[vdW-DF3-opt2] RuGe (#62) (remark: doubtful: it includes the strain energy of another functional's geometry): total energy with respect to the P213 structure = 52.20 meV per atom